Simulation summary

compound  symmetry  case  functional  specific surface energy [J/m²]
intermetallic BaAu2InSn  I-4m2  (100) face, 4.6 Å thick  PET-OMat-S (machine-learned potential)  0.51